DFT results

HSE06, with a core hole predicts that TiNbSbO6 in P-1 has a largest O 1s core-level shift between sites in HSE06 of 0.78 eV.